Compound; Symmetry; System; Theory; Antimony isomer shift referenced to InSb [mm/s]; Quadrupole coupling eQV_zz at the Sb site [mm/s]; Electric field gradient V_zz at Sb [×10²¹ V/m²]; Asymmetry parameter of the electric field gradient at Sb
AuCl6K2Sb; P1; 121Sb Mössbauer spectrum; r2SCAN+rVV10; -9.55; -2.04; 4.64; 0.83
Fr4FeSbCl12; P4/mmm; 121Sb Mössbauer spectrum; r2SCAN+rVV10; 4.55; 0.22; -0.50; 0.00
GeLa4SbTe2; P2/m; 121Sb Mössbauer spectrum; r2SCAN+rVV10; 1.16; -0.91; 2.07; 0.61
Ca4Sb2S; I4/mmm; 121Sb Mössbauer spectrum; r2SCAN+rVV10; 1.42; 5.08; -11.6; 0.00
CrO5Sb; C2/c; 121Sb Mössbauer spectrum; DFT (r2SCAN); 7.76; 5.96; -13.6; 0.39
Pd5SbTl; P4/mmm; 121Sb Mössbauer spectrum; DFT (r2SCAN); 2.18; 1.69; -3.85; 0.00